With derived from DFT (r2SCAN), we obtain for HgCd2Te3 (space group Cc) an energy gap Eg of the r²SCAN calculation used as input to G₀W₀ of 0.64 eV.